Calculations on monoclinic Na2CaHfTe4 (P2/m, No. 10) (at 6 GPa) with HSE06 yield a computed band gap of 0.55 eV.

Calculations on CoNbHfSi amorphous alloy (atomic ratio Co:Nb:Hf:Si = 65:20:10:5) with r2SCAN (remark: a learned potential made the glass) yield a density of 9.60 g/cm³.

With PBEsol with ACBN0's U's, we obtain for Mg6MnO8 (Fm-3m) a mean U of the most electronegative anion's p shell by ACBN0 of 9.1 eV.

With r2SCAN, we obtain for hexagonal CoNi5 (P-6m2, No. 187) a unscreened plasma energy of free electrons of 6.90 eV, a least unscreened plasma energy over polarisations of 6.02 eV, a plasmonic quality −ε1/ε2 at 633 nm of 0.58, a sunlight absorbed by an opaque piece of 27 %, a daylight through a 10 nm film of 17 % and a width of hyperbolic range of 0.00 eV.

Calculations on Tm5Pt3 (P63/mcm) with r2SCAN yield a wavelength (dip in reflectance) of 480 nm and a reflectance (dip in reflectance) of 51 %.

Calculations on Mg2CdAs2 (Fdd2) with r2SCAN+rVV10 yield an energy above competing phases of 48 meV/atom.

Calculations on tetragonal CuAu2AsS4 (I-42m, No. 121) (on the lattice of CuAu2AsSe4) with MACE-MPA-0 (machine-learned potential) (remark: without LO-TO splitting) yield a highest zone-center phonon of 194 cm⁻¹.

Calculations on trigonal Er2O2(CN2) (P-3m1, No. 164) with HSE06 (remark: 4f levels left out) yield a computed band gap of 5.24 eV.